Simulation summary

Crystal; Space group; System; measured; Functional; Remark; Result
GeSb₄Se₇; #164; V_Se, 2d (1/3, 2/3, z) with z = 0.65; -; r2SCAN+rVV10 with HSE06 band edges; further charges may be stable; "ε(+2/0) − E_v 0.25 eV; E_c − ε(+2/0) 0.14 eV"
YMnZn11; C2/m; -; -; r²SCAN; -; "electric field gradient V_zz at Y -3.70 ×10²¹ V/m²; electric field gradient asymmetry η at the yttrium nucleus 0.70; electric field gradient V_zz at Mn 1.25 ×10²¹ V/m²; electric field gradient asymmetry η at the manganese nucleus 0.98; magnitude of C_Q(Mn) 9.94 MHz; highest zero-field quadrupole resonance frequency of the Mn nuclei 2.64 MHz"
SmPdPb intermetallic; #189; -; -; r²SCAN; -; bulk modulus B_0 90 GPa
barium copper niobium nitride (BaCu₂NbN₃); #36; NM calculation; -; r²SCAN; -; ΔE_f -0.58 eV/atom
C₁₀H₈Er₂N₄O₁₄S; #15; -; -; r2SCAN+rVV10; 4f levels left out; "E_hull 98 meV atom⁻¹; theoretical density 3.09 g/cm³"
La₉In₂Ga intermetallic; #123; -; -; r²SCAN; -; "plasma frequency 3.28 eV; Fermi-surface rms average of v_F 3.20 ×10⁵ m/s; interconnect figure of merit ρλ 16.4 ×10⁻¹⁶ Ω m²; lowest Drude plasma frequency 3.27 eV; maximum Drude plasma frequency 3.29 eV; ρλ product along the best axis 16.0 ×10⁻¹⁶ Ω m²"
Ti₅Ta₄Pt intermetallic; #123; -; -; MACE-MPA-0 (machine-learned potential); -; "elastic tensor component C44 42.82 GPa; Voigt-Reuss-Hill Poisson ratio ν_VRH 0.411; v_L (polycrystal) 3.951 km s⁻¹; isotropic aggregate V_S 1.532 km s⁻¹; Debye temperature from elastic wave velocities 200.8 K"
TbMg(110)/orthorhombic CsPbBr₃(010) junction, fit 2; -; -; -; r2SCAN+rVV10; this method failed a lab check: work of separation; work of separation W_sep 1.48 J/m²
Ge₃N₄; #220; -; Ge3N4 (hexagonal): density = 5.25 g/cm³ (powder, 298 K); r²SCAN; -; "E_hull 58 meV atom⁻¹; cohesive energy E_c 4.50 eV/atom; theoretical density 5.77 g/cm³"
beta-acetonitrile (C₂H₃N); #36; under an applied pressure of 6 GPa; -; GLLB-SC; -; CBM effective mass 1.02 m_0
lithium rhodium oxide (Li₈RhO₆); #148; -; -; HSE; -; calculated lowest direct bandgap 1.75 eV
BaYGe4N7; P63mc; -; -; r²SCAN; -; "√⟨u_c²⟩ of Ba at 298 K 0.084 angstrom; rms thermal displacement of Ba atoms normal to the c axis at 298 K 0.086 angstrom; √⟨u_c²⟩ of Y at 298 K 0.060 angstrom; rms thermal displacement of Y atoms normal to the c axis at 298 K 0.062 angstrom; √⟨u_c²⟩ of Ge at 298 K 0.058 angstrom; rms thermal displacement of Ge atoms normal to the c axis at 298 K 0.058 angstrom"
MgZr₂Pt intermetallic; #99; -; -; r²SCAN; -; calculated band gap E_g 0.00 eV
PtSTe on Mo0.25W0.75S2; -; -; -; HSE06 with r2SCAN's spin-orbit shift; -; "calculated E_g(Mo₀.₂₅W₀.₇₅S₂) 2.05 eV; calculated E_g(PtSTe) 1.23 eV"
Na2HgCdF6; P21/c; -; -; r²SCAN; -; "electric field gradient V_zz at Na -1.06 ×10²¹ V/m²; electric field gradient asymmetry η at the sodium nucleus 0.51; magnitude of C_Q(Na) 2.66 MHz; highest zero-field quadrupole resonance frequency of the Na nuclei 1.39 MHz; electric field gradient V_zz at Cd 2.82 ×10²¹ V/m²; electric field gradient asymmetry η at the cadmium nucleus 0.76"
Sc₅Mg₂Cu₂Ag intermetallic; #127; -; -; r²SCAN; -; "width of the energy range where the principal components of Re ε differ in sign 0.00 eV; mean imaginary dielectric constant ε₂ due to interband transitions at wavelengths of 800 to 2500 nm 31"